## yttrium copper phosphide (YCuP) (space group P6̄m2, No. 187)
DFT-HSE06 results
elastic stiffness constant C13: 51.13 GPa
elastic stiffness constant C33: 176.9 GPa
elastic stiffness constant C44: 78.16 GPa
Poisson's ratio (Hill): 0.220
speed of sound (longitudinal, polycrystalline): 6.115 km/s
isotropic aggregate VS: 3.665 km/s

## InGa4P3As2 (space group I-4m2)
DFT-HSE06 results
elastic stiffness constant C13: 54.98 GPa
elastic stiffness constant C33: 123.8 GPa
elastic stiffness constant C44: 58.10 GPa
Poisson's ratio (Hill): 0.247
Vickers hardness predicted by an empirical model: 7.114 GPa
speed of sound (longitudinal, polycrystalline): 5.447 km/s

## intermetallic CrPt₃ (space group P6₃/mmc, No. 194)
DFT-PBEsol results
elastic stiffness constant C13: 195.3 GPa
elastic stiffness constant C33: 369.2 GPa
elastic stiffness constant C44: 54.10 GPa
maximum phonon frequency at Γ (simulation cell): 205.8 cm-1
largest on-site spin moment: 2.405 μ_B
Poisson's ratio (Hill): 0.359
measured: CrPt3 (Pm-3m): ordered moment 2.22 μB (for Cr, 300 K, ordered alloy)

## intermetallic TiTa₂Mn (space group P4/mmm, No. 123)
DFT-PBEsol results
elastic stiffness constant C13: 143.6 GPa
elastic stiffness constant C33: 254.6 GPa
elastic stiffness constant C44: 81.94 GPa
Poisson's ratio (Hill): 0.323
speed of sound (longitudinal, polycrystalline): 4.903 km/s
isotropic aggregate VS: 2.506 km/s

## indium gallium aluminum phosphide (InGa₃Al₃P₇) (space group R3m, No. 160)
DFT-r2SCAN results
elastic stiffness constant C13: 42.12 GPa
elastic stiffness constant C33: 175.7 GPa
elastic stiffness constant C44: 44.30 GPa
Poisson's ratio (Hill): 0.253
Vickers hardness predicted by an empirical model: 7.618 GPa
speed of sound (longitudinal, polycrystalline): 6.611 km/s

## MgSc2SnN4 (space group I-42m)
DFT-PBEsol results
elastic stiffness constant C13: 118.6 GPa
elastic stiffness constant C33: 169.3 GPa
elastic stiffness constant C44: 67.97 GPa
Poisson's ratio (Hill): 0.346
speed of sound (longitudinal, polycrystalline): 6.809 km/s
isotropic aggregate VS: 3.306 km/s

## magnesium metasilicate (MgSiO₃) (space group R32, No. 155)
DFT-r2SCAN results
elastic stiffness constant C13: 110.1 GPa
elastic stiffness constant C33: 496.0 GPa
elastic stiffness constant C44: 138.4 GPa
Poisson's ratio (Hill): 0.246
speed of sound (longitudinal, polycrystalline): 10.38 km/s
isotropic aggregate VS: 6.024 km/s
measured: MgSiO3 (bridgmanite, Pnma): transverse speed of sound 6.69 km/s; MgSiO3 (enstatite, Pbca): Poisson's ratio 0.22; MgSiO3 (perovskite, Pnma): longitudinal speed of sound 10.86 km/s (298 K, ultrasonic)

## SrPt2Al (space group R-3m)
DFT-PBEsol results
elastic stiffness constant C13: 45.41 GPa
elastic stiffness constant C33: 92.75 GPa
elastic stiffness constant C44: 25.31 GPa
polarization-averaged intraband plasma energy: 5.000 eV
Drude ħω_p (ab-plane component): 5.755 eV
free-carrier plasma energy in the c direction: 2.962 eV

## In3Ga5N8 (space group P3m1)
DFT-PBEsol results
elastic stiffness constant C13: 93.86 GPa
elastic stiffness constant C33: 328.7 GPa
elastic stiffness constant C44: 62.65 GPa
Poisson's ratio (Hill): 0.294
Vickers hardness predicted by an empirical model: 11.64 GPa
speed of sound (longitudinal, polycrystalline): 6.381 km/s

## cadmium zinc telluride (Cd₂Zn₃Te₅) (space group I4̄m2, No. 119)
SOGGA results
elastic stiffness constant C13: 40.01 GPa
elastic stiffness constant C33: 64.61 GPa
elastic stiffness constant C44: 25.17 GPa
Poisson's ratio (Hill): 0.326
speed of sound (longitudinal, polycrystalline): 3.530 km/s
isotropic aggregate VS: 1.794 km/s

## barium lanthanum zirconium oxide (BaLa₂ZrO₆) (space group R3, No. 146)
DFT-r2SCAN results
elastic stiffness constant C13: 66.47 GPa
elastic stiffness constant C33: 110.1 GPa
elastic stiffness constant C44: 34.88 GPa
Poisson's ratio (Hill): 0.337
speed of sound (longitudinal, polycrystalline): 5.161 km/s
isotropic aggregate VS: 2.557 km/s

## intermetallic Au₂AgIn (space group P4/mmm, No. 123)
DFT-PBEsol results
elastic stiffness constant C13: 112.3 GPa
elastic stiffness constant C33: 190.9 GPa
elastic stiffness constant C44: 25.72 GPa
polarization-averaged intraband plasma energy: 8.341 eV
Drude ħω_p (ab-plane component): 8.517 eV
free-carrier plasma energy in the c direction: 7.979 eV

## cobalt aluminum germanide (Co₅Al₄Ge) (space group P4/mmm, No. 123)
DFT-PBEsol results
elastic stiffness constant C13: 151.5 GPa
elastic stiffness constant C33: 266.2 GPa
elastic stiffness constant C44: 123.5 GPa
largest on-site spin moment: 0.564 μ_B
Poisson's ratio (Hill): 0.284
speed of sound (longitudinal, polycrystalline): 6.801 km/s

## intermetallic Ag₂AuIn (space group P4/mmm, No. 123)
DFT-PBEsol results
elastic stiffness constant C13: 101.2 GPa
elastic stiffness constant C33: 137.2 GPa
elastic stiffness constant C44: 37.44 GPa
Poisson's ratio (Hill): 0.395

## Al₂PAs (space group P4/mmm, No. 123)
DFT-PBEsol results
elastic stiffness constant C13: 50.03 GPa
elastic stiffness constant C33: 195.5 GPa
elastic stiffness constant C44: 35.77 GPa
Poisson's ratio (Hill): 0.287
speed of sound (longitudinal, polycrystalline): 6.498 km/s
isotropic aggregate VS: 3.553 km/s

## intermetallic Co₆NiPt (space group P4/mmm, No. 123), 1/1 superlattice
DFT-PBEsol results
elastic stiffness constant C13: 192.8 GPa
elastic stiffness constant C33: 313.2 GPa
elastic stiffness constant C44: 161.9 GPa
largest on-site spin moment: 1.714 μ_B
Poisson's ratio (Hill): 0.290
speed of sound (longitudinal, polycrystalline): 5.917 km/s

## yttrium platinum phosphide (YPtP) (space group P6̄m2, No. 187)
vdW-DF2 results
elastic stiffness constant C13: 60.05 GPa
elastic stiffness constant C33: 131.8 GPa
elastic stiffness constant C44: 35.23 GPa
Poisson's ratio (Hill): 0.360
speed of sound (longitudinal, polycrystalline): 4.213 km/s
isotropic aggregate VS: 1.970 km/s

## magnesium mercury zinc sulfide (MgHg₂Zn₂S₅) (space group I4̄m2, No. 119)
DFT-PBEsol results
elastic stiffness constant C13: 58.41 GPa
elastic stiffness constant C33: 85.67 GPa
elastic stiffness constant C44: 30.49 GPa
Poisson's ratio (Hill): 0.353
speed of sound (longitudinal, polycrystalline): 4.215 km/s
isotropic aggregate VS: 2.011 km/s